[r2SCAN] Ca2LaCu4Si4 [#71]: mean Bader charge (Ca) = 1.41 e, mean Bader charge (La) = 1.51 e, mean Bader charge (Cu) = -0.47 e, mean Bader charge (Si) = -0.61 e